When 2H-AlP is calculated with GFN1-xTB (tight binding), the unit cell volume is 86.02 Å³ and the number of formula units Z is 2.
We ran r²SCAN+rVV10 on Mg(SO3F)2·2H2O (P21/c) and found that its unit cell volume (Z = 2) is 381.8 Å³.
We ran PBEsol on CoTi3Zr3SeS (P-6, #174) and found that its cell volume (9 atoms) is 146.1 Å³.
When the lanthanum titanium oxide La4Ti3O12 (R-3, #148) is calculated with MACE-MPA-0 (machine-learned potential), the conventional cell volume (hexagonal axes) is 714.2 Å³, the number of atoms in the cell is 57 and the volume per atom is 12.53 Å³.
We ran HISS on Ti3WAl4 (C2/m) and found that its volume of the conventional unit cell (16 atoms) is 249.1 Å³.
We ran SCAN on TcMnPbBaO6 (F-43m, #216) and found that its unit cell volume (40 atoms) is 484.8 Å³.
When the indium niobium telluride InNbTe3 (P-1, #2) is calculated with r²SCAN+rVV10, the cell volume is 1868 Å³, the number of formula units Z is 12 and the volume per atom is 31.13 Å³.
When Co2AgZn (C2/m) is calculated with PET-OMat-S (machine-learned potential), the conventional cell volume (8 atoms) is 107.1 Å³.
When the strontium magnesium zinc arsenide Sr4MgZnAs4 (Cm, #8) is calculated with r2SCAN, the volume of the unit cell is 561.2 Å³ and the number of formula units Z is 2.
When Ti3VFe4 intermetallic (P4/mmm, #123) is calculated with MACE-MPA-0 (machine-learned potential), the unit cell volume (Z = 1) is 101.5 Å³.
When RuIrCo intermetallic (P3m1, #156) is calculated with PET-OMat-S (machine-learned potential), the volume of the conventional unit cell is 79.17 Å³ and the number of formula units Z is 2.
We ran HSE06+D3 on the sodium scandium selenide NaScSe2 (R-3m, #166) and found that its unit cell volume (hexagonal axes, 12 atoms) is 258.6 Å³ and its volume per atom is 21.55 Å³.
We ran r2SCAN on Pt3ZnSb2 (Cmcm) and found that its unit cell volume is 464.8 Å³ and its number of formula units Z is 4.
We ran PBEsol on the beryllium carbide Be2C3 (Pnnm, #58) and found that its unit cell volume (Z = 2) is 80.72 Å³.
When SbOBr (P4/nmm, #129) is calculated with LDA, the unit cell volume (Z = 2) is 112.7 Å³.
When HfTa2Sn3 (Fmmm) is calculated with r2SCAN, the conventional cell volume (144 atoms) is 3036 Å³ and the volume per atom is 21.08 Å³.